First-principles data

Rb₂LiNpS₄ [P2/m] / r2SCAN+rVV10 / occupation n_4p per Rb atom: 6.0 / mean energy of the filled rubidium 4p states measured from the valence band edge: -10.83 eV / occupation n_6d per Np atom: 2.6 / occupation n_5f per Np atom: 3.9 / mean energy of the filled neptunium 5f states measured from the valence band edge: -1.13 eV / occupation n_3p per S atom: 4.7
Mg2HgZnS4 [P3m1] / HISS / calculated band-gap energy: 2.6 eV
BaAlP₂O₈ [P3̄m1] / DFT-PBEsol / wavenumber of the lowest-lying optical phonon at the Brillouin zone centre (negative if imaginary): 45.82 cm^-1
BaBi2S4 [R-3m] / r2SCAN+rVV10 / wavenumber of the lowest-lying optical phonon at the Brillouin zone centre (negative if imaginary): 26.84 cm^-1
Rb₂NaTmCl₆ [Fm3̄m] / r2SCAN+rVV10 / energy separation ΔE to the next valence band: 0.00 eV
SrV₆O₁₁ [Cc] / r2SCAN+U / average on-site harmonic force constant for strontium: 73 N/m / average on-site harmonic force constant for vanadium: 304 N/m / average on-site harmonic force constant for oxygen: 198 N/m
Na₂SrMnCl₆ [R3] / r2SCAN+SOC / magnetocrystalline anisotropy K: -0.0028 MJ/m³ / E_MCA: -0.0045 meV per magnetic atom / spin part of the magnetisation: 0.23 T
CaIn₄BiSb [Cm] / DFT (LDA) / ΔH_f: -0.2 eV per atom
ScZnSi [Pnma] / DFT-r2SCAN / Re(ε) at 633 nm: 2.6 / imaginary part of the dielectric function at 633 nm: 19
Rh₂In₃ [P3̄m1] / DFT-r2SCAN (remark: metallic, and in good metals electrons carry most of the heat) / Wiedemann–Franz electronic thermal conductivity at 300 K: 48 W/mK / bulk modulus divided by modulus of rigidity: 2.75 / P-wave velocity V_P: 4.49 km s⁻¹ / transverse wave speed c_T: 2.22 km s⁻¹ / average sound velocity: 2.49 km s⁻¹ / Debye temperature: 277 K / lower limit of lattice thermal conductivity: 0.69 W/mK
BaAg2SiTe3Se [P1] / r2SCAN+SOC (remark: The undoped crystal's own electrons and holes change the coefficient by 10 μV/K or more up to 10¹⁹ per cm³ at 600 K and up to 10¹⁹ at 900 K, and the second set's often at heavier doping and lower temperature too. Those values hang on the gap, and on giving electrons and holes the same relaxation time. r2SCAN usually makes a gap too narrow. HSE06 gives these bands a gap of 0.55 eV) / undoped Seebeck coefficient at 300 K in the density-of-states scattering model: 127 uV/K / undoped Seebeck coefficient at 600 K in the density-of-states scattering model: 75 uV/K / undoped Seebeck coefficient at 900 K in the density-of-states scattering model: 61 uV/K
Pt2Te3 [R-3m], at 300 K / r2SCAN+rVV10 / median mean free path of heat-carrying phonons: 47 nm / median group velocity of heat-carrying phonons: 1.7 km s⁻¹ / thermal-conductivity-weighted median phonon lifetime: 23 ps
Cu₂MnS₃ [Cmc2₁] / DFT-r2SCAN / μ_0M: 0.32 T / electron spin polarisation at ε_F: 90 %
PaIBr [C2/m] / r2SCAN+rVV10 / Br quadrupolar coupling constant C_Q (absolute value): 23.8 MHz / highest pure quadrupole resonance frequency of bromine: 12.5 MHz
Re₂CoSn₃ [Cmmm] / optPBE-vdW / average DOS within approximately ±0.4 eV of the Fermi level: 0.987 states/eV per atom
PbSnSe₂ [R3m] / DFT-HSE06 / ΔH_f: -0.5 eV per atom
Ni₂FeGa [P4/mmm] / DFT-r2SCAN / μ_0M: 0.98 T / electron spin polarisation at ε_F: -9 % [experiment: Ni2FeGa (orthorhombic martensite): saturation moment per atom = 0.792 μB (5 K)]
La₂FePtO₆ [P1̄] / r2SCAN+U / Néel point: 38 K / molecular-field ordering temperature: 55 K / paramagnetic Curie temperature θ_p: -43 K / bandwidth of the spin-wave dispersion: 7.5 meV / largest spin-wave velocity: 6.7 km s⁻¹ / lowest spin-wave speed c_min: 1.9 km s⁻¹
Sr₆ZrO₈ [Fm3̄m] / DFT-r2SCAN / energy above the hull (EAH): 19 meV/atom / cohesive energy per atom: 5.77 eV per atom / mass per unit volume: 4.74 g/cm^3
BaPt3Cu2 [P6/mmm] / DFT (LDA) / average DOS within approximately ±0.2 eV of the Fermi level: 0.455 states/eV per atom
AgTeO4 [Pca21] / DFT-r2SCAN / electron effective mass: 2.40 mₑ
Ir6CuGa5 [Cmmm] / DFT-r2SCAN / Ir–Ga nearest-neighbor distance: 2.57 angstrom / Ir–Cu nearest-neighbor distance: 2.62 angstrom
Zr₂AlSn [P2₁/m] / DFT-r2SCAN / CIELAB lightness L*: 75 / CIELAB red-green coordinate a*: 0.00 / colour coordinate b*: 5 / chroma in the CIE L*a*b* colour space: 5
Mg2Cr2O7 [P-1] / r2SCAN+U / fully spin-polarised energy range at the top of the valence band: 1.54 eV / spin splitting between the conduction band edges: 0.16 eV